First-principles data

Calculations on Au$_{2}$Cu$_{2}$SbSn (space group I4mm, No. 107) with DFT-PBEsol yield a volume of the conventional unit cell (Z = 2) of 216.1 Å³. Calculations on Zr2SiAsSe2 (space group Pmmm) with DFT-r2SCAN yield a unit cell volume of 245.6 Å³ and a number of formula units Z of 2. Calculations on Ge$_{6}$Hf$_{4}$Ni$_{7}$ (space group Im-3m, No. 229) with DFT-PBEsol yield a volume of the unit cell (34 atoms) of 475.9 Å³. Calculations on BeHg$_{2}$Te$_{4}$Zn (space group P-4m2, No. 115) with r2SCAN+rVV10+SOC yield a unit cell volume (Z = 1) of 236.0 Å³. With DFT-r2SCAN, we obtain for Ba$_{2}$PdPtTe$_{2}$ (space group Pc, No. 7) a conventional cell volume (12 atoms) of 352.4 Å³. With DFT-PBEsol, we obtain for P$_{2}$PdPt$_{3}$Te$_{6}$ (space group C2/m, No. 12) a cell volume V (Z = 2) of 536.9 Å³. Calculations on Cl$_{2}$LaN$_{3}$Si$_{2}$ (space group R32, No. 155) with DFT-r2SCAN yield a volume of the conventional unit cell (hexagonal axes, Z = 3) of 442.1 Å³. With DFT-r2SCAN, we obtain for Nb4BCS2 (space group P-3m1) a cell volume of 112.2 Å³ and a number of atoms in the cell of 8. Calculations on O$_{6}$SnSr$_{2}$Ta (space group P4/mmm, No. 123) with MACE-MPA-0 (machine-learned potential) yield a unit cell volume (10 atoms) of 140.5 Å³ and a volume per atom of 14.05 Å³. Calculations on In4PAs3 (space group C2/m) with GFN1-xTB (tight binding) yield a cell volume (16 atoms) of 311.9 Å³. With DFT-r2SCAN, we obtain for BeMg$_{3}$Se$_{4}$ (space group I-42m, No. 121) a volume of the conventional unit cell of 380.0 Å³ and a number of formula units Z of 2. Calculations on CrGaMoTe$_{4}$ (space group R3m, No. 160) with DFT-r2SCAN yield a volume of the conventional unit cell (hexagonal axes, Z = 12) of 2173 Å³. With HSE03, we obtain for CNTa$_{2}$ (space group P3m1, No. 156) a cell volume of 53.63 Å³ and a number of atoms in the cell of 4. With DFT-PBEsol, we obtain for hcp elemental cadmium a volume of the unit cell (2 atoms) of 41.55 Å³ and a volume per atom of 20.77 Å³. With DFT-PBEsol, we obtain for scandium orthoaluminate (ScAlO$_{3}$) (space group R32, No. 155) a unit cell volume (hexagonal axes, Z = 6) of 301.2 Å³. Calculations on Mn$_{3}$Ni$_{2}$Si (space group Fd-3m, No. 227) with DFT-r2SCAN yield a conventional cell volume (96 atoms) of 1217 Å³. With r2SCAN+rVV10, we obtain for Li$_{2}$PuTe$_{4}$Y (space group P2/m, No. 10) a conventional cell volume (Z = 1) of 232.4 Å³ and a volume per atom of 29.05 Å³. With DFT-PBEsol, we obtain for AsLi$_{2}$S$_{4}$Tl (space group I-42m, No. 121) a cell volume V (Z = 2) of 346.4 Å³. Calculations on BiHf$_{2}$KSe$_{6}$ (space group P4/mmm, No. 123) with DFT-r2SCAN yield a volume of the conventional unit cell of 278.7 Å³ and a number of formula units Z of 1. With DFT (LDA), we obtain for C (space group R-3m) a unit-cell volume (hexagonal axes) of 106.1 Å³, a number of atoms in the cell of 12 and a volume per atom of 8.838 Å³. Calculations on RbKMnF5 (space group C2/m) with PBE+U yield a volume of the unit cell of 543.4 Å³ and a number of atoms in the cell of 32. Calculations on CuS$_{8}$Sc$_{5}$ (space group F-43m, No. 216) with r2SCAN+SOC yield a unit-cell volume (56 atoms) of 1183 Å³ and a volume per atom of 21.12 Å³. Calculations on elemental antimony (Sb) (space group P4/mmm, No. 123) with PW91 yield a unit cell volume of 29.88 Å³ and a number of atoms in the cell of 1. With r2SCAN+D3(BJ)-ATM, we obtain for Ca$_{2}$CdO$_{6}$Te (space group R3, No. 146) a unit cell volume (hexagonal axes) of 392.2 Å³ and a number of formula units Z of 3. Calculations on K$_{2}$Po$_{4}$Rb$_{2}$Zr (space group Pnma, No. 62) with DFT-r2SCAN yield a volume of the conventional unit cell of 1672 Å³, a number of formula units Z of 4 and a volume per atom of 46.45 Å³. Calculations on C$_{2}$HfTi (space group P4/mmm, No. 123) with revTPSS yield a unit-cell volume of 45.26 Å³ and a number of formula units Z of 1. With DFT-PBE, we obtain for Si5GeN8 (space group I-4) a unit cell volume of 281.8 Å³ and a number of atoms in the cell of 28. With BEEF-vdW, we obtain for AgAsBa$_{2}$ (space group Fm-3m, No. 225) a volume of the conventional unit cell of 536.8 Å³ and a number of atoms in the cell of 16. With DFT-PBE, we obtain for Li$_{2}$O$_{6}$SnW (space group R3, No. 146) a unit cell volume (hexagonal axes) of 322.8 Å³ and a number of formula units Z of 3. With MACE-MPA-0 (machine-learned potential), we obtain for AlLu$_{2}$O$_{6}$Sc (space group R3, No. 146) a unit cell volume (hexagonal axes) of 704.2 Å³, a number of formula units Z of 6 and a volume per atom of 11.74 Å³. Calculations on AlHf$_{2}$O$_{3}$ (space group Amm2, No. 38) with DFT-r2SCAN yield a unit cell volume (Z = 26) of 2338 Å³. Calculations on CuMgRhSc (space group F-43m, No. 216) with DFT-PBEsol yield a conventional cell volume of 249.5 Å³ and a number of formula units Z of 4.